r2SCAN predicts that tetragonal Al₃Cu₃Se₈Si (P4̄) has a conventional cell volume (Z = 1) of 334.5 Å³ and a volume per atom of 22.30 Å³.
PET-OMat-S+D3(BJ) (machine-learned potential) gives trigonal As₃Ga₄In₂Sb₃ (P3m1) a cell volume of 332.8 Å³ and a number of formula units Z of 1.
PBE gives rhombohedral Ni₃PbSn (R3̄m) a cell volume V (hexagonal axes, Z = 6) of 494.4 Å³ and a volume per atom of 16.48 Å³.
MACE-MPA-0 (machine-learned potential) gives CsCl-type CsI (Pm-3m) a unit cell volume (2 atoms) of 102.3 Å³.
SCAN+rVV10 predicts that monoclinic GaO₄Sb (P2/c) has a volume of the conventional unit cell (12 atoms) of 126.0 Å³ and a volume per atom of 10.50 Å³.
r2SCAN gives LaPt2Be (Cmcm) a unit cell volume (Z = 4) of 294.1 Å³.
r2SCAN predicts that cubic AsRhSe (P2₁3) has a unit cell volume (12 atoms) of 212.7 Å³ and a volume per atom of 17.72 Å³.
r2SCAN predicts that cubic Cl₆Cs₂Ge (Fm3̄m) has a unit cell volume (36 atoms) of 1100 Å³.
HSE06 predicts that rhombohedral B₂CaO₆Ti (R3̄) has a volume of the unit cell (hexagonal axes, Z = 3) of 313.8 Å³ and a volume per atom of 10.46 Å³.
HSE06 gives β-NNb₂ a unit cell volume (Z = 3) of 119.1 Å³ and a volume per atom of 13.23 Å³.
r2SCAN gives orthorhombic BaGe₂O₄ (Pna2₁) a unit cell volume (Z = 4) of 515.5 Å³.
PET-MAD-S 1.6 (machine-learned potential) gives orthorhombic CaMg₅Pt₆ (Cmmm) a conventional cell volume (24 atoms) of 393.6 Å³.
r2SCAN predicts that cubic AlF₆Mg (Fm3̄m) has a unit cell volume (32 atoms) of 422.4 Å³ and a volume per atom of 13.20 Å³.
PET-MAD-S 1.6 (machine-learned potential) gives cubic IrMgPtSc (F4̄3m) a cell volume V (Z = 4) of 255.5 Å³ and a volume per atom of 15.97 Å³.
rev-vdW-DF2 predicts that tetragonal CdO₂Sn (P4/nmm) has a volume of the unit cell of 131.6 Å³ and a number of formula units Z of 2.
LDA predicts that tetragonal AgCdCuSe₄Sn (I4̄) has a volume of the conventional unit cell of 399.1 Å³, a number of formula units Z of 2 and a volume per atom of 24.94 Å³.